formula	space group	method	result
PbZnO2	P4mm	r2SCAN+rVV10	cell volume 64.39 Å³; number of formula units Z 1; volume per atom 16.10 Å³
CoCuAl2 intermetallic	Cmme, #67	PBE	cell volume 200.1 Å³; number of atoms in the cell 16; volume per atom 12.51 Å³
Fe2Al9 intermetallic	P2_1/c, #14	r2SCAN	cell volume (Z = 2) 330.0 Å³
Na7Sr8Mn8CuH48	Imm2	r2SCAN	cell volume (Z = 2) 1623 Å³; volume per atom 11.27 Å³
BeMgSi2P4	I-4	PBEsol	cell volume 297.1 Å³; number of atoms in the cell 16
MgY3Al2 intermetallic	P4/mmm, #123	r2SCAN	cell volume (Z = 1) 148.1 Å³
Ga3PAs2	P3m1	GFN1-xTB (tight binding)	cell volume 140.8 Å³; number of atoms in the cell 6
C4H8N10O8	P-1, #2	SevenNet-0+D3(BJ) (machine-learned potential)	cell volume 296.6 Å³; number of atoms in the cell 30
Sr2LaPd2 intermetallic	P4/mbm, #127	r2SCAN	cell volume (10 atoms) 291.0 Å³
Sc2SeTe2	R3m, #160	PBE+D3(BJ)	cell volume (hexagonal axes) 404.0 Å³; number of atoms in the cell 15
lanthanum platinum silicide LaPt2Si2	P4/nmm, #129	r2SCAN	cell volume (Z = 2) 182.8 Å³
In4NAs3	Pmm2, #25	HSE06	cell volume 196.5 Å³; number of atoms in the cell 8
CdZnS2	P3m1	PBEsol	cell volume 87.84 Å³; number of formula units Z 1
magnesium cadmium sulfide Mg2CdS3	Cmc2_1, #36	r2SCAN+rVV10	cell volume 557.3 Å³; number of atoms in the cell 24
WMoSe2S2	P-6m2, #187	HSE06+D3	cell volume (6 atoms) 107.7 Å³; volume per atom 17.95 Å³
K2HfTe2Cl	P6_3/mmc, #194	r2SCAN+rVV10	cell volume (Z = 2) 361.9 Å³
B19 TiPt	Pmma, #51	PBE0	cell volume 61.44 Å³; number of formula units Z 2; volume per atom 15.36 Å³
NbGe2	P6222	r2SCAN	cell volume 145.5 Å³; number of atoms in the cell 9
antiperovskite Mn3PtN	Pm-3m	r2SCAN	cell volume 63.50 Å³; number of atoms in the cell 5
Cu4Zn2SiGeSe4Te4	Amm2, #38	PBEsol	cell volume 758.3 Å³; number of formula units Z 2; volume per atom 23.70 Å³
BiPd intermetallic	P2_1/c, #14	MACE-MPA-0 (machine-learned potential)	cell volume (Z = 8) 349.7 Å³
zirconium bismuth phosphide Zr5Bi3P	P6_3/mcm, #193	PBE	cell volume (18 atoms) 404.7 Å³; volume per atom 22.49 Å³
lanthanum gallium oxide La4Ga2O	I4/mmm, #139	r2SCAN+rVV10	cell volume (14 atoms) 383.7 Å³
BaGeS2O8	R-3m, #166	MACE-MPA-0 (machine-learned potential)	cell volume (hexagonal axes, 36 atoms) 487.9 Å³